Simulation summary

1. cadmium metatitanate (Pmc2₁, #26): rSCAN (remark: doubtful: it includes the strain energy of another functional's geometry) energy relative to the Pna21 structure 0.11 meV/atom